Simulation summary

According to r2SCAN+rVV10, Bi(0001)/HfSi₂(111) has a work of separation of 0.76 J/m², a contact angle of 0 degrees and a spacing of 2.37 Å. At the r2SCAN+rVV10 level, InSe(0001) [P6₃/mmc] covered by BaSiF₆(112̄0) shows a work of separation of 0.20 J/m², a shortest distance across of 2.97 Å and an interface dipole of 0.08 eV. According to r2SCAN+rVV10, Im-3m Nb(110) on P42/mnm MgF2(100), fit 2 (remark: this method failed a lab check: work of separation) has a work of separation of 0.673 J/m². At the r2SCAN+rVV10 level, Ba₂ZrS₄(001) covered by SrO(100) shows a work of separation of 0.652 J/m², a shortest distance across of 2.66 Å and an interface dipole of -1.14 eV.